DFT results

RuFeRhGa (F-43m) was studied in r2SCAN, where its elastic modulus C12 equals 172.0 GPa, its elastic modulus C44 equals 134.5 GPa, its largest on-site spin moment equals 3.324 μ_B, its Poisson's ratio from the Hill-averaged bulk and shear moduli equals 0.290, its isotropic aggregate VP equals 6.060 km s⁻¹ and its speed of sound (shear waves, polycrystal) equals 3.297 km s⁻¹.

Within r2SCAN, Mg2CrPt9 (P4/mmm, no. 123) is found to have a magnitude of ms(Cr) with SOC of 3.03 μ_B.

LuSeCl (F-43m, no. 216) was studied in PBEsol, where its lowest zone-centre optic mode frequency (negative when imaginary) equals 116.6 cm^-1, its orientationally averaged electronic relative permittivity εr,∞ equals 6.181, its absorption edge at α = 10 μm⁻¹ equals 3.070 eV, its optical reflectance for 589 nm light equals 23.15 %, its 589 nm refractive index equals 2.855 and its extinction coefficient k at 589 nm equals 0.006.

Cr3NiRh12 (P4/mmm, no. 123) was studied in r2SCAN, where its bulk modulus K equals 241 GPa.